Q: What does r2SCAN give for titanium nickel gallium nitride (Ti6Ni7Ga16N) (Fm-3m)?
A: The mass density is 7.53 g/cc, the cohesive energy of the solid is 4.23 eV per atom and the DOS at E_F is 0.402 per eV per atom.

Q: What does r2SCAN+rVV10 give for amorphous Si56Al30P14 oxide (remark: a learned potential made the glass)?
A: The ρ is 2.347 g/cc, the Young's modulus is 72.453 GPa, the mean cationic coordination number ⟨CN⟩ is 4.039, the mean bond distance is 1.648 Å and the energy of formation is -2.931 eV per atom.

Q: What does r2SCAN+U give for MgFeGe2O6 (C2/c)?
A: The mass density is 4.79 g/cc and the decomposition energy (negative if stable) is 9 meV atom⁻¹.

Task: estimate the r2SCAN result for the La-Mg-Ag-Sn compound La2MgAg3Sn4 (P-4m2).
Answer: mass density 7.30 g/cc

Q: What does r2SCAN give for zircon-type ScVO4?
A: The mass density is 3.78 g/cc, the decomposition energy (negative if stable) is -55 meV atom⁻¹ and the cohesive energy of the solid is 6.48 eV per atom.
Experiment gives ScVO4 (I41/amd) a density of 3600 kg/m³.

Task: estimate the r2SCANh result for Zn15SnGe16As8P24 (P1) (no spin).
Answer: mass density 4.52 g/cc

Q: What does r2SCAN+rVV10 give for silver indium telluride (AgIn5Te8) (P-42m)?
A: The mass density is 5.78 g/cc, the decomposition energy (negative if stable) is -4 meV atom⁻¹ and the cohesive energy of the solid is 3.00 eV per atom.

Task: estimate the r2SCAN+rVV10 result for a-Si32.6Y5.6Al2O26.3N33.5 (remark: a learned potential made the glass).
Answer: ρ 3.218 g/cc, Young's modulus 153.460 GPa, mean cationic coordination number ⟨CN⟩ 4.310, mean bond distance 1.839 Å and energy of formation -1.961 eV per atom

Task: estimate the r2SCAN+rVV10 result for a-Si21.4Al10.5Ge3.2O64.9 (remark: a learned potential made the glass).
Answer: ρ 2.542 g/cc, Young's modulus 76.336 GPa, mean cationic coordination number ⟨CN⟩ 4.087, mean bond distance 1.676 Å and energy of formation -2.876 eV per atom

Q: What does r2SCAN give for the Os-Be-Al compound Os2Be2Al (P4/mbm)?
A: The mass density is 12.77 g/cc, the decomposition energy (negative if stable) is -19 meV atom⁻¹, the cohesive energy of the solid is 5.91 eV per atom and the DOS at E_F is 0.10 per eV per atom.

Task: estimate the HSE06 result for titanium ruthenium vanadium oxide (Ti7RuV16O32) (I222).
Answer: mass density 4.76 g/cc and decomposition energy (negative if stable) 88 meV atom⁻¹

Task: estimate the r2SCAN result for D019 ZrNi3 (P63/mmc).
Answer: mass density 8.66 g/cc, decomposition energy (negative if stable) -31 meV atom⁻¹, cohesive energy of the solid 5.33 eV per atom and DOS at E_F 0.32 per eV per atom
In experiments on ZrNi3 (P63/mmc), the density is 8.3 g/cm³.

Task: estimate the r2SCAN result for the Ta-Ni-Pt compound TaNi2Pt8 (C2/m).
Answer: mass density 19 g/cc

Task: estimate the r2SCAN+rVV10 result for amorphous Hf72La20Al8 oxide (remark: a learned potential made the glass).
Answer: ρ 8.289 g/cc, Young's modulus 136.720 GPa, mean cationic coordination number ⟨CN⟩ 6.373, mean bond distance 2.187 Å and energy of formation -3.718 eV per atom

Task: estimate the PBEsol result for Sn3S2BrCl (Cm).
Answer: mass density 4.241 g/cc, avg. NN distance r_NN 2.727 Å, lattice parameter a 13.43 Å, b 4.083 Å and Sn-site bond length averaged over the 6 nearest neighbours 2.926 Å

Q: What does r2SCAN give for titanium molybdenum carbide (TiMoC2) (R-3m)?
A: The mass density is 6.78 g/cc, the decomposition energy (negative if stable) is 108 meV atom⁻¹, the cohesive energy of the solid is 6.91 eV per atom and the DOS at E_F is 0.08 per eV per atom.